Task: estimate the r2SCAN+U+rVV10 result for Sr2MnO3Br (space group P4/nmm, No. 129).
Answer: spin polarisation of current 100 %

Q: What does DFT-r2SCAN give for LaPd2Al10 (space group Fmmm, No. 69)?
A: The elastic constant (C44) is 44.5 GPa, the elastic constant (C55) is 39.9 GPa and the elastic constant (C66) is 58.8 GPa.

Q: What does r2SCAN+rVV10 with HSE06 band edges give for V_La in BaLaAgSe2S (space group Cmcm, No. 63) (at the chemical potential limit most favorable to the defect) (remark: further charges may be stable)?
A: The formation energy with Fermi level in mid gap is 1.73 eV.

Task: estimate the r2SCAN with HSE06 band edges result for Bi vacancy in kyawthuite (BiSbO4) (space group C2/c) (in the growth that favours it most) (remark: further charges may be stable).
Answer: formation energy with Fermi level at valence band top (charge +3) 2.56 eV, formation energy with Fermi level at valence band top (charge +2) 3.05 eV, formation energy with Fermi level at valence band top (charge +1) 3.76 eV, formation energy with Fermi level at valence band top (charge 0) 5.25 eV, formation energy with Fermi level at valence band top (charge -1) 6.65 eV and formation energy with Fermi level at valence band top (charge -3) 9.98 eV

Task: estimate the PBEsol+DMFT at 600 K with no U on the anions and a fixed double counting, paramagnetic result for Ti3Cr3GeSiSb (space group P-6, No. 174) (double counting: fixed, bands: pbesol, kelvin: 600).
Answer: paramagnet's gap by DMFT 0.0 eV, mass enhancement by DMFT 2.73, electronic heat capacity coefficient γ by DMFT, per formula unit 100.2 mJ/(mol K²), paramagnet's largest lasting local moment along one axis by DMFT 1.68 μB and largest instantaneous local moment along one axis by DMFT 2.62 μB

Q: What does DFT-PBEsol give for LiHfPdIn (space group F-43m, No. 216)?
A: The computed band gap is 0.62 eV.

Q: What does DFT-r2SCAN give for orthorhombic-I ZrO2?
A: The mean phonon frequency (Zr) is 227 cm-1 and the mean phonon frequency (O) is 448 cm-1.

Q: What does DFT-r2SCAN give for Na2BeSe2 (space group Ibam, No. 72)?
A: The magnetic moment is 0.00 μB/atom.

Task: estimate the r2SCAN+rVV10 with HSE06 band edges result for Cl vacancy in Cs2GeCl6 (space group Fm-3m).
Answer: zero phonon line (hole capture at charge 0) 2.53 eV, relaxation energy (hole capture at charge 0) 1.26 eV, mean phonon energy (hole capture at charge 0) 26 meV, lower bound on the Huang Rhys factor (hole capture at charge 0) 47.6, classical barrier to nonradiative capture (hole capture at charge 0) 0.32 eV and emission peak if radiative (hole capture at charge 0) 1.27 eV

Task: estimate the r2SCAN+rVV10 result for CsZnAs (space group P-6m2, No. 187).
Answer: volume 30.0 Å³/atom

Q: What does DFT-r2SCAN give for TlZrS2F (space group P21/m)?
A: The field gradient Vzz (Tl) is 2.62 ×10²¹ V/m², the field gradient's asymmetry (Tl) is 0.30, the field gradient Vzz (Zr) is -5.24 ×10²¹ V/m², the field gradient's asymmetry (Zr) is 0.11, the quadrupole coupling size (Zr) is 22.3 MHz and the highest NQR line (Zr) is 6.68 MHz.

Q: What does DFT-r2SCAN give for RaAuF6 (space group P-1, No. 2)?
A: The field gradient Vzz (Ra) is -19.2 ×10²¹ V/m² and the field gradient's asymmetry (Ra) is 0.39.

Task: estimate the DFT-r2SCAN result for Eu3AlVS7 (space group P63, No. 173).
Answer: mean Bader charge (Eu) 1.74 e, mean Bader charge (Al) 2.36 e, mean Bader charge (V) 1.54 e and mean Bader charge (S) -1.30 e

Q: What does HSEsol give for Ga2Al2NSb3 (space group C2)?
A: The computed band gap is 0.51 eV.

Q: What does DFT-r2SCAN give for Sr2NiGe3 (space group Fmmm, No. 69)?
A: The mean Bader basin volume (Sr) is 19.7 Å³, the mean Bader basin volume (Ni) is 20.5 Å³ and the mean Bader basin volume (Ge) is 27.1 Å³.

Q: What does DFT-PBEsol give for MoPt6Zn (space group P4/mmm, No. 123)?
A: The lowest optical phonon at the zone centre (negative if imaginary) is 92.01 cm⁻¹.

Q: What does r2SCAN+rVV10 give for P3121 GeO2(10-10) on P42/mbc SeO2(100)?
A: The work of separation is 0.959 J/m², the shortest distance across is 1.77 Å and the interface dipole is -1.58 eV.

Task: estimate the r2SCAN+rVV10 result for melt-quenched amorphous In14As5Se72Te9 (remark: a learned potential made the glass).
Answer: harmonic heat capacity (100 K) 0.212 J/(g K), harmonic heat capacity (150 K) 0.245 J/(g K), harmonic heat capacity (200 K) 0.260 J/(g K), harmonic heat capacity (250 K) 0.268 J/(g K), harmonic heat capacity (300 K) 0.272 J/(g K) and harmonic heat capacity (400 K) 0.277 J/(g K)

Task: estimate the DFT-r2SCAN result for Y3Cu2Al4 (space group C2/m, No. 12).
Answer: elastic constant (C44) 66.5 GPa, elastic constant (C55) 45.0 GPa, elastic constant (C66) 62.9 GPa, elastic constant (C15) -11.5 GPa, elastic constant (C25) 0.5 GPa and elastic constant (C35) -17.8 GPa

Q: What does r2SCAN+rVV10 give for Sr6Bi2PN (space group P21/c, No. 14)?
A: The distance to the next valence band is 0.00 eV.

Q: What does r2SCAN+rVV10 give for CaBr2·H2O (space group Pnma, No. 62)?
A: The energy above hull is 0.0 meV/atom, the cohesive energy is 3.83 eV/atom and the density is 3.55 g/cm³.

Q: What does DFT-r2SCAN give for TaNbIrPt (space group Pmmm, No. 47)?
A: The reflectance (450 nm) is 59 %, the reflectance (550 nm) is 57 %, the reflectance (633 nm) is 54 % and the reflectance (650 nm) is 54 %.

Q: What does DFT-r2SCAN give for Nb3O7F (space group Cmmm, No. 65)?
A: The mean Bader charge (Nb) is 2.94 e, the mean Bader charge (O) is -1.16 e and the mean Bader charge (F) is -0.72 e.

Task: estimate the DFT-PBEsol result for ordered Mg0.5Cd0.25Zn0.25O (space group Cm, No. 8) (biaxially strained by -0.5% in the (001) plane).
Answer: volume 12.8 Å³/atom